First-principles data

- lithium carbide (Immm), at 300 K: DFT (r2SCAN) CV per unit volume 2.65 MJ/(m³ K)
- GaPt9Sc2 (P4/mmm): DFT (r2SCAN) worst-axis ρ0λ 15.2 ×10⁻¹⁶ Ω m²